First-principles data

[MACE-MPA-0 (machine-learned potential)] tetragonal Cr2B: ΔE_f = -0.38 eV atom⁻¹